Simulation summary

According to GW (G₀W₀@r²SCAN), thallium carbonate (C2/m) has a theoretical band gap E_g of 4.46 eV.

At the r²SCAN level, Sc12Co6Te (Im-3) shows a theoretical band gap E_g of 0.00 eV.

According to r²SCANh, BaPbTi2O6 (P63mc) has a net magnetization of 0.00 μB per atom.

As measured, unstrained Mo5Ge3 (I4/mcm) has a band gap of 0 eV (metallic, no gap). According to HSE06, Mo5Ge3 (I4/mcm) (+0.75% uniaxial strain parallel to [001]) has a theoretical band gap E_g of 0.00 eV.